Calculated properties

AgSnO5As (C2/c), point defect Al_Sn by r2SCAN with HSE06 band edges (remark: further charges may be stable) → ZPL of the conduction-band-to-defect transition (initial charge state 0) 1.03 eV, lattice relaxation energy for electron capture by the 0 charge state 0.77 eV, average phonon energy ⟨ħω⟩ for electron trapping at a defect of charge 0 56 meV, Huang–Rhys factor (lower bound) for electron capture in the 0 charge state 13.7, classical nonradiative multiphonon (NMP) barrier for electron capture in charge state 0 0.02 eV